Calculated properties

r²SCAN gives cubic Sr2PtGeO6 (Fm-3m) a density of 7.60 g/cm³, an energy above competing phases of 131 meV/atom and a cohesive energy of 4.99 eV/atom.